According to MACE-MPA-0 (machine-learned potential), Hf2ZrTaO8 [#25] has a unit cell volume (Z = 1) of 248.7 Å³.

According to SevenNet-l3i5 (machine-learned potential), BaMnGe [#129] (remark: doubtful: it relaxed to a cell whose proportions differ from the given one's by over 8%) has a unit-cell volume of 178.6 Å³, a number of atoms in the cell of 6 and a volume per atom of 29.77 Å³.

According to PBEsol, Sr3Zn6Sb5As [P31m] has a unit cell volume of 385.1 Å³ and a number of formula units Z of 1.

At the PBEsol level, RhNi3Si2 [Pmc21] shows a unit-cell volume of 136.6 Å³ and a number of atoms in the cell of 12.

According to PBEsol, BaCaGa4O8 [Imm2] has a volume of the unit cell of 386.7 Å³, a number of formula units Z of 2 and a volume per atom of 13.81 Å³.

At the MACE-MPA-0 (machine-learned potential) level, ordered Ga0.5Al1.5NBi [#35] (remark: doubtful: it relaxed to a cell whose proportions differ from the given one's by over 8%) shows a cell volume (16 atoms) of 320.5 Å³ and a volume per atom of 20.03 Å³.

According to rSCAN, LiGaF4 [P-43m] has a unit-cell volume (Z = 1) of 73.19 Å³ and a volume per atom of 12.20 Å³.

According to r2SCAN, Li2BaSe2 [#164] has a unit cell volume (5 atoms) of 127.9 Å³ and a volume per atom of 25.57 Å³.

According to MS2, Cd2SSe [P-4m2] has a unit cell volume (4 atoms) of 108.0 Å³ and a volume per atom of 27.01 Å³.

According to PBEsol, Ba2SiSe4 [#11] has a unit-cell volume (14 atoms) of 410.7 Å³.

According to HSE06+D3, Mn2ZnAs2 [P-3m1] (remark: D3 may have made this false) has a unit cell volume of 95.50 Å³ and a number of atoms in the cell of 5.

According to PBE+D3(BJ), ZrPtS4 [#13] has a unit cell volume (12 atoms) of 240.8 Å³.

At the PBEsol level, Hf2TlC MAX phase shows a unit cell volume of 138.9 Å³, a number of formula units Z of 2 and a volume per atom of 17.37 Å³.

At the HSE06+D3 level, tetragonal scheelite BiVO4 [I41/a] shows a cell volume of 296.4 Å³, a number of formula units Z of 4 and a volume per atom of 12.35 Å³.

At the r2SCAN level, SrMgSbH [P3m1] shows a cell volume (4 atoms) of 94.52 Å³.

According to HSE12s, Mg2SbAs3 [#5] has a unit cell volume of 308.2 Å³ and a number of formula units Z of 2.